When cobalt tellurite [Pnma, #62] is calculated with r²SCAN+U, the Co-site μ_spin magnitude (incl. SOC) is 2.61 Bohr magnetons.
When a dilute Au solute in Pd2Si [P-62m] is calculated with r2SCAN meta-GGA (remark: it replaces Pd), the ΔH_sol at saturation is -0.04 eV and the ΔV is 2.8 Å³ per solute atom.
We ran r²SCAN+rVV10 on InZnSnOx glass (In:Zn:Sn = 64:22:14) (remark: a learned potential made the glass) and found that its average Z*(In) is 3.26 e, its average Z*(O) is -2.14 e, its average Z*(Sn) is 3.98 e and its average Z*(Zn) is 2.17 e.
We ran r²SCAN with spin–orbit coupling on Sn2Li7 [Cmmm, #65] (remark: The undoped crystal's own electrons and holes change the coefficient by 10 μV/K or more up to 10²⁰ per cm³ at 300 K, up to 10²¹ at 600 K and up to 10²¹ at 900 K, and the second set's often at heavier doping and lower temperature too. Those values, of which some even have their sign reversed, hang on the overlap, and on giving electrons and holes the same relaxation time. r2SCAN can close a real gap. HSE06 gives these bands no gap) and found that its intrinsic Scc(300 K) is 0 uV/K, its intrinsic Scc(600 K) is 1 uV/K and its intrinsic Scc(900 K) is 3 uV/K.
When CsEuVS4 [P21/m] is calculated with r²SCAN+rVV10, the magnitude of the Eu quadrupole coupling constant is 183 MHz, the highest ν_NQR(Eu) is 50.7 MHz, the electric field gradient Vzz at V is -2.09 ×10²¹ V/m², the η of the EFG at V is 0.58, the magnitude of the V quadrupole coupling constant is 2.63 MHz and the highest ν_NQR(V) is 0.544 MHz.
We ran r2SCAN meta-GGA on Mn4AlB5 [Cmcm] and found that its maximum magnetic moment on an individual atom is 2.63 Bohr magnetons, its spontaneous magnetization is 0.00 T, its spin polarization ratio at the Fermi energy (absolute value) is 0.00 % and its energy change from FM to the most stable non-FM ordering is -78 meV per magnetic atom.
When Ru2SrSiP [I4mm, #107] is calculated with PET-OMat-S (machine-learned potential), the volume is 18.2 A^3/atom.
We ran HSE06 hybrid DFT on Ge3Si [P-4m2] and found that its magnetic moment is 0.00 Bohr magnetons per atom.
When Ti3AsN2 [P63/mmc] is calculated with r2SCAN meta-GGA, the electric field gradient Vzz at As is -9.38 ×10²¹ V/m², the η of the EFG at As is 0.00, the magnitude of the As quadrupole coupling constant is 70.6 MHz, the highest ν_NQR(As) is 35.3 MHz and the electric field gradient Vzz at N is 0.00 ×10²¹ V/m².
We ran r2SCAN meta-GGA on ZrCuSiAs-type LaMnAsO [P4/nmm] and found that its electric field gradient Vzz at O is 0.52 ×10²¹ V/m², its η of the EFG at O is 0.00, its magnitude of the O quadrupole coupling constant is 0.322 MHz and its highest ν_NQR(O) is 0.097 MHz.
When indium [R-3m, #166] is calculated with r2SCAN meta-GGA, the stiffness coefficient c11 is 51.0 GPa, the stiffness coefficient c12 is 29.1 GPa, the stiffness coefficient c13 is 34.1 GPa, the stiffness coefficient c33 is 73.5 GPa, the stiffness coefficient c44 is 25.2 GPa and the stiffness coefficient c14 is 12.2 GPa.
When ScNa3Cl6 [P2_1/c, #14] is calculated with r2SCAN meta-GGA, the hole effective mass at 6 degrees from the direction perpendicular to the ab plane is 4.6 mₑ, the effective mass of holes in the b direction is 13 mₑ and the hole effective mass mh* at 6° from [100] is 14 mₑ.
When Cs2H3PO8Se [P2_1/c, #14] is calculated with r²SCAN shifted to the HSE06 gap, the n at 589 nm along the indicatrix axis 29° from the crystallographic c axis is 1.55, the index of refraction at 28° to the a-axis for a wavelength of 589 nm is 1.57 and the n (E ∥ b, λ = 589 nm) is 1.58.
We ran r²SCAN+rVV10 on orthorhombic potassium thioantimonate and found that its incompressibility is 19 GPa.
When CdIn2F4 [I4/mmm, #139] is calculated with PBEsol0, the calculated min. direct gap is 2.555 eV.
We ran r2SCAN meta-GGA on Mo2Sr2N5 [Pmm2, #25] and found that its modulus of rigidity (G) is 45.6 GPa, its tensile modulus is 118 GPa, its Poisson ratio (ν) is 0.30, its density is 5.24 g/cm^3, its inverse volume compressibility is 88.1 GPa and its universal anisotropic index is 1.1.